Simulation summary

Calculations on Sr2CdPuO6 (space group P21/c) with r²SCAN+U yield a minimum Pu–O interatomic distance of 2.06 Å, a minimum Cd–O interatomic distance of 2.28 Å and a minimum Sr–O interatomic distance of 2.49 Å. With DFT (r2SCAN), we obtain for Mo₈Ga₄₀C (space group R-3) a minimum Ga–C interatomic distance of 2.35 Å, a minimum Mo–Ga interatomic distance of 2.54 Å and a closest Ga–Ga contact distance of 2.71 Å. With DFT (r2SCAN), we obtain for LaSiF7 (space group P21/c) a minimum Si–F interatomic distance of 1.69 Å and a minimum La–F interatomic distance of 2.34 Å. With DFT (r2SCAN), we obtain for Zr₈RhPd₃ (space group P4/mmm) a minimum Zr–Rh interatomic distance of 2.85 Å and a minimum Zr–Pd interatomic distance of 2.90 Å. Calculations on K₂Ag₄S₃ (space group C2/m) with DFT (r2SCAN) yield a minimum Ag–S interatomic distance of 2.48 Å and a minimum K–S interatomic distance of 3.13 Å. Calculations on Mg₂TiIr₅Si₂ (space group P4/mbm) with DFT (r2SCAN) yield a minimum Ir–Si interatomic distance of 2.36 Å, a minimum Ti–Ir interatomic distance of 2.65 Å and a minimum Mg–Si interatomic distance of 2.67 Å. Calculations on Sc₄SbAsTe₂ (space group P2/m) with DFT (r2SCAN) yield a minimum Sc–As interatomic distance of 2.72 Å, a minimum Sc–Sb interatomic distance of 2.86 Å and a minimum Sc–Te interatomic distance of 2.94 Å. Calculations on ScZrCoIr (space group F-43m) with DFT (r2SCAN) yield a minimum Sc–Co interatomic distance of 2.79 Å, a minimum Sc–Ir interatomic distance of 2.79 Å and a minimum Zr–Co interatomic distance of 2.79 Å. Calculations on Hf3Zr3MnBi2 (space group P-62m) with DFT (r2SCAN) yield a minimum Hf–Mn interatomic distance of 2.64 Å, a minimum Hf–Bi interatomic distance of 3.05 Å and a minimum Zr–Mn interatomic distance of 3.05 Å. Calculations on DyPdGa₂ (space group Cmcm) with DFT (r2SCAN) yield a closest Ga–Ga contact distance of 2.57 Å, a minimum Pd–Ga interatomic distance of 2.65 Å and a minimum Dy–Pd interatomic distance of 2.92 Å. With r²SCAN+rVV10, we obtain for CsRbNaBi (space group P6₃mc) a minimum Na–Bi interatomic distance of 3.36 Å, a minimum Rb–Na interatomic distance of 3.87 Å and a minimum Cs–Bi interatomic distance of 3.93 Å. Calculations on Ta2Ru5As (space group Pbam) with DFT (r2SCAN) yield a minimum Ru–As interatomic distance of 2.51 Å and a minimum Ta–Ru interatomic distance of 2.66 Å. Calculations on CsBi(SO₄)₂ (space group R-3) with DFT (r2SCAN) yield a minimum S–O interatomic distance of 1.45 Å, a minimum Bi–O interatomic distance of 2.36 Å and a minimum Cs–O interatomic distance of 3.16 Å. Calculations on Ba₁₃Y₆F₄₃ (space group R3) with DFT (r2SCAN) yield a minimum Y–F interatomic distance of 2.25 Å and a minimum Ba–F interatomic distance of 2.62 Å. Calculations on Ba3Se2S (space group Immm) with r²SCAN+rVV10 yield a minimum Ba–S interatomic distance of 3.22 Å and a minimum Ba–Se interatomic distance of 3.27 Å. With DFT (r2SCAN), we obtain for RuNb₃(PO₄)₆ (space group R3) a minimum P–O interatomic distance of 1.49 Å, a minimum Nb–O interatomic distance of 1.94 Å and a minimum Ru–O interatomic distance of 2.02 Å. With DFT (r2SCAN), we obtain for Cs2(H3PO4)(SeO4) (space group P21/c) a minimum H–O interatomic distance of 1.02 Å, a minimum P–O interatomic distance of 1.48 Å, a minimum Se–O interatomic distance of 1.63 Å and a minimum Cs–O interatomic distance of 3.06 Å. With DFT (r2SCAN), we obtain for Sr₅Al₆ (space group P-6m2) a closest Al–Al contact distance of 2.71 Å and a minimum Sr–Al interatomic distance of 3.32 Å. With DFT (r2SCAN), we obtain for Sr₂Au₂Zn₃ (space group C2/m) a minimum Au–Zn interatomic distance of 2.68 Å and a minimum Sr–Au interatomic distance of 3.19 Å. Calculations on CaSn₅Se₆ (space group C2/m) with r²SCAN+rVV10 yield a minimum Sn–Se interatomic distance of 2.95 Å and a minimum Ca–Se interatomic distance of 2.96 Å. With DFT (r2SCAN), we obtain for Sr4PdZn3 (space group Pmm2) a minimum Pd–Zn interatomic distance of 2.60 Å, a closest Zn–Zn contact distance of 2.63 Å, a minimum Sr–Pd interatomic distance of 3.18 Å and a minimum Sr–Zn interatomic distance of 3.22 Å. With r²SCAN+U, we obtain for Rb₂KNpF₈ (space group I-4m2) a minimum Np–F interatomic distance of 2.19 Å, a minimum K–F interatomic distance of 2.75 Å and a minimum Rb–F interatomic distance of 2.78 Å. Calculations on LaHfF₇ (space group P2₁) with DFT (r2SCAN) yield a minimum Hf–F interatomic distance of 2.00 Å and a minimum La–F interatomic distance of 2.32 Å. Calculations on RbKZnH₄ (space group Cmcm) with DFT (r2SCAN) yield a minimum Zn–H interatomic distance of 1.64 Å, a minimum K–H interatomic distance of 2.71 Å and a minimum Rb–H interatomic distance of 2.91 Å. Calculations on Y₅Ag₃ (space group P4/mmm) with DFT (r2SCAN) yield a minimum Y–Ag interatomic distance of 3.12 Å. Calculations on Sc₄AgAl₃ (space group Pmmm) with DFT (r2SCAN) yield a minimum Sc–Al interatomic distance of 2.93 Å and a minimum Sc–Ag interatomic distance of 2.94 Å. Calculations on ordered CaAs₀.₅P₀.₅ (space group P-6m2) with r²SCAN+rVV10 yield a closest P–P contact distance of 2.33 Å, a closest As–As contact distance of 2.58 Å, a minimum Ca–P interatomic distance of 2.86 Å and a minimum Ca–As interatomic distance of 2.92 Å. With r²SCAN+rVV10, we obtain for Ba₃SrCa₂Te₆ (space group C2/m) a minimum Ca–Te interatomic distance of 3.23 Å, a minimum Sr–Te interatomic distance of 3.31 Å and a minimum Ba–Te interatomic distance of 3.43 Å. Calculations on Y4MgSe5 (space group I4/m) with DFT (r2SCAN) yield a minimum Mg–Se interatomic distance of 2.71 Å and a minimum Y–Se interatomic distance of 2.85 Å. Calculations on Cr₂Se₂IBr (space group Pmm2) with r²SCAN+rVV10 yield a minimum Cr–Se interatomic distance of 2.52 Å, a minimum Cr–Br interatomic distance of 2.53 Å and a minimum Cr–I interatomic distance of 2.70 Å. With r²SCAN+rVV10, we obtain for AuTaTe₅ (space group Cmcm) a minimum Au–Te interatomic distance of 2.76 Å and a minimum Ta–Te interatomic distance of 2.86 Å. With DFT (r2SCAN), we obtain for Ti₅CrMn₄ (space group P4/mmm) a minimum Ti–Mn interatomic distance of 2.60 Å and a minimum Ti–Cr interatomic distance of 2.67 Å.